Computed values

Within r2SCAN, CsZn4(BO3)(PO4)2 (P21/m, no. 11) is found to have a conventional cell volume (38 atoms) of 558.6 Å³.
Within HSE06, SrAsP (Pna21, no. 33) is found to have a conventional cell volume (12 atoms) of 354.0 Å³.